Computed values

We ran DFT (r2SCAN) on Na2BaCuV2O8 (C2/c) and found that its phonon entropy at 50 K is 25 J/(mol K), its phonon entropy at 100 K is 91 J/(mol K), its phonon entropy at 200 K is 218 J/(mol K), its phonon entropy at 298 K is 318 J/(mol K), its phonon entropy at 600 K is 528 J/(mol K) and its phonon entropy at 1000 K is 697 J/(mol K).